First-principles data

crystal & space group & case & theory & remark & result & measured \\
\hline
Ba2TaN3 & C2/c & temperature: 600 K & DFT (r2SCAN) & - & cubic forces at classical thermal displacements percent of harmonic 21; four phonon percent of heat carrying phonons scattering 19; tunnelling percent of conductivity 36 & - \\
MnSO4·4H2O & P2_1/c & - & r²SCAN+U+rVV10 & - & calculated least direct gap 4.31 eV & - \\
CaMn4O8 & C2/m & - & r²SCAN+U & - & mean Bader basin volume (Ca) 13.5 Å³; mean Bader basin volume (Mn) 7.6 Å³; mean Bader basin volume (O) 14.7 Å³ & - \\
Fm-3m TiN(100) on C2/c SrGa4O7(100) & - & - & r²SCAN+rVV10 with HSE06 band edges & this method failed a lab check: a barrier's change between two metals on one substrate & electron barrier 0.446 eV; hole barrier 3.93 eV & - \\
AgRhPdZn & F-43m & - & DFT (LDA) & - & volume 14.1 Å³/atom & - \\
Bi3Al5O12 & Ia-3d & - & DFT (r2SCAN) & - & field gradient Vzz (Bi) -21.4 ×10²¹ V/m²; field gradient's asymmetry (Bi) 0.79; quadrupole coupling size (Bi) 218 MHz; highest NQR line (Bi) 34.4 MHz; field gradient Vzz (O) 1.83 ×10²¹ V/m²; field gradient's asymmetry (O) 0.55 & - \\
Hg2CdS3 & Cc & - & r²SCAN+rVV10 & - & bulk modulus 62 GPa & - \\
La4BiSbTe2 & P2/m & - & r²SCAN+rVV10 & - & elastic constant (C46) 22.6 GPa & - \\
RbGdMgTe3 & Cmcm & - & r²SCAN+rVV10 & - & distance to the next valence band of its spin 0.00 eV & - \\
K4Er3ScO8 & R-3m & N_O, Wyck. 18h, x/a = 0.16, y/b = 0.84, z/c = 0.56 & DD-RSH-CAM & further charges may be stable; 4f levels left out & transition level above valence band (+3/+1) 2.29 eV; transition level below conduction band (+3/+1) 5.02 eV; transition level above valence band (+1/0) 2.77 eV; transition level below conduction band (+1/0) 4.53 eV; transition level above valence band (0/-1) 3.84 eV; transition level below conduction band (0/-1) 3.47 eV & - \\
β-W(100) with a WB(001) overlayer & - & - & r²SCAN+rVV10 & - & work of separation 6.16 J/m²; shortest distance across 2.26 Å; contact potential -0.46 eV & - \\
Cr2Mn5N2 & C2/m & - & DFT (r2SCAN) & - & plasma frequency 1.80 eV; rms Fermi velocity 1.66 ×10⁵ m/s; resistivity times mean free path 28.1 ×10⁻¹⁶ Ω m²; lowest plasma frequency 1.32 eV; highest plasma frequency 2.23 eV; resistivity times mean free path along best axis 19.6 ×10⁻¹⁶ Ω m² & - \\
LaYTe2 & R3m & - & r²SCAN+rVV10 & - & states at Fermi level with spin-orbit coupling 0.37 per eV per atom & - \\
Tm2V2O7 & Fd-3m & - & r²SCAN+U & - & volume 11.0 Å³/atom & - \\
SrPt3O6 & Cmmm & - & DFT (r2SCAN) & - & bulk over shear modulus 3.09; longitudinal sound speed 5.28 km/s; transverse sound speed 2.51 km/s; mean sound speed 2.83 km/s; Debye temperature 364 K; minimum lattice thermal conductivity 1.1 W/(m K) & - \\
Cs2Ni(NO3)4 & P-1 & - & r²SCAN+U shifted to the HSE06 gap & - & refractive index at 589 nm (at 26° from a) 1.56; refractive index at 589 nm (nearly perpendicular to the ac plane) 1.65; refractive index at 589 nm (at 36° from c) 1.65 & - \\
MnN & Pmmn & - & DFT (r2SCAN) & - & largest spin moment within a sphere 3.36 μB & MnN (θ, tetragonally distorted rocksalt, I4/mmm): ordered moment = 3.3 μB (for Mn, 298 K, neutron powder diffraction) \\
Ca2In2S5 & - & 2D form & HSE06+D3 & - & calculated band gap 1.96 eV & - \\
Pd4Au3In & I4/mmm & - & PBEsol + spin-orbit coupling & - & highest phonon energy 24 meV & - \\
CsHgNpTe3 & Cmcm & - & hybrid DFT (HSE06) & - & calculated band gap 1.29 eV & - \\
K3MnCl5 & I4/mcm & alternating spin-up and spin-down (101) planes & HISS & - & calculated smallest direct gap 6.344 eV; largest spin moment on one atom 4.481 μB & - \\
IrGe & P2_13 & - & MS1 & - & density of states within about 0.2 eV of the Fermi level 0.153 states/eV per atom & - \\
WIr2Co & Amm2 & - & HSE12s & - & net moment 0.60 μB/atom & - \\
Cr3MnAl2 & P4mm & - & r²SCAN + spin-orbit coupling & - & spin magnetisation 0.09 T & - \\
monoclinic ZrO2 & P2_1/c & Al_Zr & DFT (r2SCAN) & - & transition level above valence band (0/-1) 0.26 eV & - \\
L12 Pt3Zn & Pm-3m & - & DFT (r2SCAN) & - & strongest Raman line efficiency 0 ×10⁻⁹ per cm per sr; total Raman efficiency 0 ×10⁻⁹ per cm per sr & - \\
Na3LaU2N6 & C2/m & - & r²SCAN + spin-orbit coupling & - & r2SCAN gap with the coupling 0.82 eV & - \\
NaCd4P3 & R-3m & - & r²SCAN shifted to the HSE06 gap & - & calculated onset above band gap 0.08 eV; onset of direct absorption at 10 per μm 2.03 eV; direct absorption at 589 nm 13 per μm; efficiency of an ideal solar cell 0.5 μm thick by direct absorption 19.0 % & - \\
Sr12Bi4PN3 & Im-3m & - & r²SCAN+rVV10 & - & energy above hull 39 meV/atom; cohesive energy 3.67 eV/atom; density 5.38 g/cm³; formation energy with spin-orbit coupling -1.083 eV/atom & - \\
GaS & P-6m2 & - & r²SCAN+rVV10 shifted to the HSE06 gap & - & calculated onset above band gap 0.52 eV; onset of direct absorption at 10 per μm 3.99 eV; direct absorption at 589 nm 0.00 per μm; efficiency of an ideal solar cell 0.5 μm thick by direct absorption 4.6 % & - \\
LaGaSi & I4_1md & - & PET-OMAD-S (machine-learned potential) & - & lowest optical phonon at the zone centre (negative if imaginary) 70.68 cm⁻¹ & - \\
CdGeAs2(100) with a MgGeAs2(100) overlayer, coincidence cell 2 & - & - & r²SCAN+rVV10 & - & work of separation 2.37 J/m²; shortest distance across 2.43 Å & - \\